Calculated properties

La2SnTe (P4/mmm, tetragonal) | r²SCAN, harmonic | upper-to-lower edge frequency ratio of the lowest phonon band gap (r2SCAN, 1 if no gap): 1 | zero-point vibrational energy (ZPVE) from the r2SCAN meta-GGA: 18.7 meV atom⁻¹ | r2SCAN phonon entropy S_ph(298 K): 178.4 J/(mol K)
BeGaAlGeN4 (I-4) | r²SCAN, quasi-harmonic to first order, at constant pressure, with the electrons' part, if any | r2SCAN isobaric heat capacity at 300 K: 124.8 J/(mol K)
Ce5PuN6 (C2/m, monoclinic) | r²SCAN | hull distance: 11 meV atom⁻¹ | cohesive energy: 5.99 eV/atom | total density of states (TDOS) at E_F: 0.83 per eV per atom | γ_band: 23.5 mJ/(mol K²) | theoretical density: 8.80 g/cm³ | formation energy with SOC: -1.681 eV/atom
Sr6In2P (P21/c, monoclinic) | r²SCAN | hull distance: 67 meV atom⁻¹ | cohesive energy: 2.69 eV/atom | total density of states (TDOS) at E_F: 0.30 per eV per atom | γ_band: 6.39 mJ/(mol K²) | theoretical density: 3.59 g/cm³
Ni2Zn3Ge (Fd-3m, cubic) | r²SCAN | hull distance: 13 meV atom⁻¹ | cohesive energy: 3.14 eV/atom | total density of states (TDOS) at E_F: 0.32 per eV per atom | γ_band: 4.50 mJ/(mol K²) | theoretical density: 8.25 g/cm³; vs experiment: density = 7.96 g/cm³ (Ni2SiZn3 type, X-ray density, X-ray diffraction)
Ti2Ru3Sb2 (R3m, rhombohedral) | r²SCAN | vibrational contribution to the entropy at 50 K: 11.9 J/(mol K) | vibrational contribution to the entropy at 100 K: 55.3 J/(mol K) | vibrational contribution to the entropy at 200 K: 142.1 J/(mol K) | vibrational contribution to the entropy at 298 K: 203.7 J/(mol K) | vibrational contribution to the entropy at 600 K: 321.3 J/(mol K) | vibrational contribution to the entropy at 1000 K: 409.5 J/(mol K)
a-S0.5Te0.43Sb0.07 | r²SCAN+rVV10 (remark: a learned potential made the glass) | vibrational entropy at 300 K: 5.00 k_B per atom | ZPE: 28.3 meV atom⁻¹
LaPd (Cmcm, orthorhombic) | r²SCAN | vibrational contribution to the entropy at 50 K: 20.2 J/(mol K) | vibrational contribution to the entropy at 100 K: 47.0 J/(mol K) | vibrational contribution to the entropy at 200 K: 79.2 J/(mol K) | vibrational contribution to the entropy at 298 K: 98.6 J/(mol K) | vibrational contribution to the entropy at 600 K: 133.2 J/(mol K) | vibrational contribution to the entropy at 1000 K: 158.6 J/(mol K)
In2SiTe5 (C2221, orthorhombic) | PET-MAD, harmonic, at constant volume, on a structure that the potential relaxed and DFT didn't | harmonic heat capacity at 298 K by a learned potential: 190.4 J/(mol K)
amorphous Al60Si40 oxynitride with 27% N | r²SCAN+rVV10 (remark: a learned potential made the glass) | vibrational entropy at 300 K: 1.50 k_B per atom | ZPE: 98.6 meV atom⁻¹
LaFeGaAl2 (P4/mmm, tetragonal) | r²SCAN | hull distance: 162 meV atom⁻¹ | cohesive energy: 4.08 eV/atom | total density of states (TDOS) at E_F: 0.24 per eV per atom | γ_band: 2.75 mJ/(mol K²) | theoretical density: 5.44 g/cm³
Sr2PdPt (P21/m, monoclinic) | r²SCAN | hull distance: 7 meV atom⁻¹ | cohesive energy: 4.09 eV/atom | total density of states (TDOS) at E_F: 0.18 per eV per atom | γ_band: 1.68 mJ/(mol K²) | theoretical density: 7.42 g/cm³ | formation energy with SOC: -0.714 eV/atom
YbCu2 (Imma) | r²SCAN | vibrational contribution to the entropy at 50 K: 17.4 J/(mol K) | vibrational contribution to the entropy at 100 K: 49.5 J/(mol K) | vibrational contribution to the entropy at 200 K: 94.8 J/(mol K) | vibrational contribution to the entropy at 298 K: 123.3 J/(mol K) | vibrational contribution to the entropy at 600 K: 174.6 J/(mol K) | vibrational contribution to the entropy at 1000 K: 212.7 J/(mol K)
La2ZnRuO6 (R-3, rhombohedral) | r²SCAN | Cv (T = 50 K): 44 J/(mol K) | Cv (T = 100 K): 102 J/(mol K) | Cv (T = 200 K): 174 J/(mol K) | Cv (T = 298 K): 207 J/(mol K) | Cv (T = 600 K): 237 J/(mol K) | Cv (T = 1000 K): 245 J/(mol K)
HoCoSi2 (Cmcm, orthorhombic) | r²SCAN | Cv (T = 50 K): 21.2 J/(mol K) | Cv (T = 100 K): 49.2 J/(mol K) | Cv (T = 200 K): 78.4 J/(mol K) | Cv (T = 298 K): 88.8 J/(mol K) | Cv (T = 600 K): 96.8 J/(mol K) | Cv (T = 1000 K): 98.8 J/(mol K)
Ag2CuAlTe4 (I-4, tetragonal) | r²SCAN+rVV10 | hull distance: 63 meV atom⁻¹ | cohesive energy: 3.20 eV/atom | total density of states (TDOS) at E_F: 0.77 per eV per atom | γ_band: 14.48 mJ/(mol K²) | theoretical density: 5.89 g/cm³ | formation energy with SOC: -0.171 eV/atom
BaNi5Ga3 (Cmcm, orthorhombic) | r²SCAN | hull distance: 64 meV atom⁻¹ | cohesive energy: 4.05 eV/atom | total density of states (TDOS) at E_F: 0.44 per eV per atom | γ_band: 9.27 mJ/(mol K²) | theoretical density: 7.51 g/cm³
a-Te0.59Sb0.22Se0.19 | r²SCAN+rVV10 (remark: a learned potential made the glass) | vibrational entropy at 300 K: 6.00 k_B per atom | ZPE: 17.6 meV atom⁻¹
HgIr2Se4 (Fd-3m, cubic) | r²SCAN, harmonic, at constant volume | C_v (r2SCAN, harmonic, T = 298 K): 164.5 J/(mol K)
Y8FeSb3Te3Se (R-3m, rhombohedral) | PBEsol+DMFT | electronic specific-heat coefficient γ: 25.86 mJ/(mol K²)
Ti2W2N3 (I4/mmm, tetragonal) | PBEsol+DMFT | electronic specific-heat coefficient γ: 6.125 mJ/(mol K²)
calcium pyrovanadate (Ca2V2O7) (C2/m, monoclinic) | PET-OMAD-S (machine-learned potential) | lowest zone-center optical phonon frequency (negative if imaginary): 112.1 cm-1 | mean coefficient of linear thermal expansion at T = 300 K: 4.509 ppm/°C | mode-averaged Grüneisen parameter at T = 300 K: 0.462 | molar heat capacity at constant pressure and 300 K: 207.6 J/(mol K) | S(298.15 K): 229.6 J/(mol K); vs experiment: Ca2V2O7 (P-1): heat capacity = 208.8 J/(mol K) (296.03 K), standard entropy = 220.5 J/(mol K) (298 K)
Mg15Cr (P-6m2) | r²SCAN | hull distance: 34 meV atom⁻¹ | cohesive energy: 1.79 eV/atom | total density of states (TDOS) at E_F: 0.34 per eV per atom | γ_band: 13.0 mJ/(mol K²) | theoretical density: 1.96 g/cm³
vanadium(III) oxychloride (VOCl) (Pmmn, orthorhombic) | r²SCAN+U+rVV10 | Cv (T = 50 K): 10.2 J/(mol K) | Cv (T = 100 K): 26.4 J/(mol K) | Cv (T = 200 K): 49.8 J/(mol K) | Cv (T = 298 K): 60.6 J/(mol K) | Cv (T = 600 K): 70.8 J/(mol K) | Cv (T = 1000 K): 73.2 J/(mol K)
CuAsTe3 (Cmc21) | r²SCAN+rVV10 | Cv (T = 50 K): 62.5 J/(mol K) | Cv (T = 100 K): 100.0 J/(mol K) | Cv (T = 200 K): 117.5 J/(mol K) | Cv (T = 298 K): 121.5 J/(mol K) | Cv (T = 600 K): 124.0 J/(mol K) | Cv (T = 1000 K): 124.5 J/(mol K)
La6RuPdPt2 (R3, rhombohedral) | r²SCAN | hull distance: 66 meV atom⁻¹ | cohesive energy: 5.27 eV/atom | total density of states (TDOS) at E_F: 0.78 per eV per atom | γ_band: 18.4 mJ/(mol K²) | theoretical density: 7.74 g/cm³ | formation energy with SOC: -0.716 eV/atom
RhSnAs (P21/c) | r²SCAN | hull distance: 74 meV atom⁻¹ | cohesive energy: 4.27 eV/atom | total density of states (TDOS) at E_F: 0.42 per eV per atom | γ_band: 2.97 mJ/(mol K²) | theoretical density: 8.20 g/cm³ | formation energy with SOC: -0.411 eV/atom
NaCu4F8 (C2/m) | r²SCAN | hull distance: 95 meV atom⁻¹ | cohesive energy: 3.68 eV/atom | total density of states (TDOS) at E_F: 0.93 per eV per atom | γ_band: 28.5 mJ/(mol K²) | theoretical density: 3.85 g/cm³
Pa2H2SeS (P-3m1, trigonal) | r²SCAN | hull distance: 0.0 meV atom⁻¹ | cohesive energy: 5.05 eV/atom | total density of states (TDOS) at E_F: 0.63 per eV per atom | γ_band: 9.00 mJ/(mol K²) | theoretical density: 9.67 g/cm³ | formation energy with SOC: -1.229 eV/atom
In2GaAl2N5 (I-4m2, tetragonal) | r²SCAN | lowest zone-center optical phonon frequency (negative if imaginary): 84.62 cm-1 | mean coefficient of linear thermal expansion at T = 300 K: 3.255 ppm/°C | mode-averaged Grüneisen parameter at T = 300 K: 0.746 | molar heat capacity at constant pressure and 300 K: 174.8 J/(mol K) | S(298.15 K): 167.0 J/(mol K)
AgTaO2F2 (P21/m) | r²SCAN | vibrational contribution to the entropy at 50 K: 24.6 J/(mol K) | vibrational contribution to the entropy at 100 K: 61.2 J/(mol K) | vibrational contribution to the entropy at 200 K: 122.4 J/(mol K) | vibrational contribution to the entropy at 298 K: 168.6 J/(mol K) | vibrational contribution to the entropy at 600 K: 261.6 J/(mol K) | vibrational contribution to the entropy at 1000 K: 334.8 J/(mol K)
Pd2CrSe2 (Ibam, orthorhombic) | r²SCAN | hull distance: 196 meV atom⁻¹ | cohesive energy: 3.66 eV/atom | total density of states (TDOS) at E_F: 0.30 per eV per atom | γ_band: 3.55 mJ/(mol K²) | theoretical density: 8.24 g/cm³